Simulation summary

[r2SCAN+rVV10] Sc2Si5Sb3 [R3m]: enthalpy of formation = -0.21 eV atom⁻¹
[r2SCAN+rVV10] SbAs (antimony arsenide) [Pmna, #53]: net magnetization = 0.00 μB per atom
[DFT-r2SCAN] AlNi5P2 [Immm, #71]: compression modulus = 181 GPa
[r2SCAN + spin-orbit coupling] BiSr4PI2 [P2/m, #10]: valence-band spin splitting = 0.00 meV, k-linear spin-splitting coefficient of the valence band = 0.00 eV Å, spin splitting of the conduction band = 0.00 meV, spin-splitting strength α in the conduction band = 0.00 eV Å